Simulation summary

Task: estimate the LDA+U result for Ti2CO (space group R3m).
Answer: unit cell volume (hexagonal axes) 121.1 Å³ and number of formula units Z 3